Within HSE06, TaBO4 (I41/amd) is found to have a maximum directional lattice thermal conductivity κ_lat at T = 300 K (BTE with HSE06 force constants) of 55.76 W/(m·K).
Within r2SCAN, NaCaSiO₃(OH) (P2₁, no. 4) is found to have a bulk modulus K of 88 GPa.
Ra₂UO₃N (Immm, no. 71) was studied in r2SCAN, where its principal EFG component Vzz at the Ra site equals -18.5 ×10²¹ V/m², its quadrupole asymmetry parameter for radium equals 0.75, its principal EFG component Vzz at the N site equals -1.22 ×10²¹ V/m², its quadrupole asymmetry parameter for nitrogen equals 0.75, its magnitude of the N quadrupole coupling constant equals 0.601 MHz and its highest N NQR frequency equals 0.563 MHz.
La₃MgO (Pm3̄m, no. 221) was studied in r²SCAN+rVV10, where its avg. Bader vol. (La) equals 30.1 Å3, its avg. Bader vol. (Mg) equals 29.8 Å3 and its avg. Bader vol. (O) equals 12.6 Å3.
NdIrIn₂ (Cmcm, no. 63) was studied in r2SCAN, where its 5p orbital population per In atom (occupied states) equals 2.1 and its In 5p-band center vs. EF (occupied states) equals -3.00 eV.
Within r²SCAN+SOC, CB electrons in Ca₇H₁₂Cl₂ (P6̄, no. 174) is found to have a maximum PF/τ at 300 K of 14 ×10¹⁰ W/(m K² s), a maximum PF/τ at 600 K of 27 ×10¹⁰ W/(m K² s) and a maximum PF/τ at 900 K of 32 ×10¹⁰ W/(m K² s).
BaCoO₂Br (Cmcm, no. 63) was studied in r²SCAN+SOC, where its orbital magnetic moment of cobalt with spins along c equals 0.093 μB and its μ_orb of Co (spins ∥ a) equals 0.091 μB.
Within r2SCAN, Ca₃Y₅Se₈ (R3̄m, no. 166) is found to have an unscreened free-carrier plasma energy ħω_p of 4.28 eV, an unscreened plasma energy (minimum over polarisation directions) of 3.99 eV, a lowest plasmon energy of 2.19 eV, an above-plasmon transparency window width of 0.00 eV, a LSPR quality factor −ε′/ε″ (λ = 633 nm) of 0.90 and a solar absorptance of an opaque sample of 45 %.